## 2H-WSe₂ (space group P6₃/mmc), magnesium on the tungsten site, in the growth that favours it most
r2SCAN+rVV10 with HSE06 band edges results
remark: further charges may be stable
midgap formation energy: 3.12 eV

## CeMgTl (space group P6̄2m)
r²SCAN results
average volume of cerium atoms by Bader partitioning: 25.6 Å³
average volume of magnesium atoms by Bader partitioning: 10.3 Å³
average volume of thallium atoms by Bader partitioning: 47.8 Å³

## Zr₄Ga₂CN (space group P3̄m1)
r²SCAN results
average volume of zirconium atoms by Bader partitioning: 14.1 Å³
average volume of gallium atoms by Bader partitioning: 24.5 Å³
average volume of carbon atoms by Bader partitioning: 14.4 Å³
average volume of nitrogen atoms by Bader partitioning: 12.7 Å³

## Co₂Al₃ (space group I4/mmm)
HISS results
net magnetization: 0.24 Bohr magnetons per atom

## CuInHfSe₃ (space group Cmcm)
r²SCAN results
net magnetization: 0.00 Bohr magnetons per atom

## Sc₃Au₂In₃ (space group P6̄2m)
r²SCAN results
ΔE_f: -0.71 eV/atom

## Y₃Mg₅ (space group Cmmm)
r²SCAN results
bulk modulus: 42 GPa

## Ti₅Ga (space group P6̄2m)
r²SCAN results
N(E_F): 0.81 per eV per atom